First-principles data

| Crystal | Space group | Method | Result |
|---|---|---|---|
| Hg2 O4 S1 | #13 | PBE+D3 | unit cell volume (14 atoms) 244.2 Å³; volume per atom 17.44 Å³ |
| Ba2 Cu1 Fe2 N3 | #15 | HSE | volume of the conventional unit cell 564.2 Å³; number of formula units Z 4 |
| B1 N1 Zr3 | #63 | r²SCAN | unit-cell volume 300.6 Å³; number of formula units Z 4 |
| Ag1 C2 Cs1 | #131 | PET-OMat-S+D3(BJ) (machine-learned potential) | unit cell volume (8 atoms) 240.8 Å³ |
| Ce1 Nb1 O4 | #15 | CHGNet 0.3.0 (machine-learned potential) | unit cell volume (Z = 4) 328.5 Å³ |
| C4 Hf1 Sn1 Ti2 | #156 | BEEF-vdW | unit cell volume 116.9 Å³; number of atoms in the cell 8; volume per atom 14.61 Å³ |
| C5 Ta1 Zr4 | #87 | r²SCAN | unit cell volume (Z = 2) 252.1 Å³ |
| Ba1 In2 Sb4 | #62 | r2SCAN+rVV10 | unit cell volume 915.0 Å³; number of formula units Z 4 |
| Ca1 Cu2 O2 | #141 | r2SCAN+rVV10 | conventional cell volume 256.6 Å³; number of formula units Z 4 |
| Mg3 N2 | #194 | HSE12 | volume of the conventional unit cell (10 atoms) 123.9 Å³ |
| As2 Hf1 Li5 N1 | #123 | GGA-PBEsol | volume of the conventional unit cell 131.6 Å³; number of atoms in the cell 9; volume per atom 14.62 Å³ |
| S1 Sb4 Te2 | #166 | rev-vdW-DF2 | cell volume V (hexagonal axes) 634.2 Å³; number of formula units Z 3; volume per atom 30.20 Å³ |
| Sc2 Zn1 | #62 | r²SCAN | volume of the unit cell (Z = 4) 246.0 Å³; volume per atom 20.50 Å³ |
| BiCo2MoO4NF2 | I4mm | r2SCAN+rVV10 | unit-cell volume (Z = 2) 274.3 Å³ |
| Cd2 Se1 Te1 | #115 | PET-OMAD-S (machine-learned potential) | cell volume V 124.4 Å³; number of formula units Z 1 |
| As2 Ga4 N1 P1 | #82 | PET-OMAD-S+D3(BJ) (machine-learned potential) | unit cell volume 289.1 Å³; number of formula units Z 2; volume per atom 18.07 Å³ |